{"compound": "rhombohedral RbGeAs", "space_group": "R3m, #160", "method": "r2SCAN+rVV10", "valence-band separation Ev1 − Ev2 [eV]": 0.96}
{"compound": "triclinic C15H13BrCl2N2O3", "space_group": "P-1, #2", "method": "r2SCAN+rVV10", "valence-band separation Ev1 − Ev2 [eV]": 0.00}